Within r2SCAN and r2SCAN+rVV10, BPS4 [I222] is found to have an electronic permittivity of 4.40, an ionic permittivity of 1.17, a refractive index of 2.10, a birefringence of 0.514, a reflectance below the gap of 0.126 and an electronic polarisability of 16.5 Å³ per formula unit. Within HSE06, holes in monoclinic Cl1 O3 Sm1 Ti1 [#12] is found to have a Seebeck coefficient at 600 K (doping 1e+18 per cm³) of 818 μV/K, a Seebeck coefficient at 600 K (doping 1e+19 per cm³) of 619 μV/K, a Seebeck coefficient at 600 K (doping 1e+20 per cm³) of 421 μV/K and a Seebeck coefficient at 600 K (doping 1e+21 per cm³) of 223 μV/K.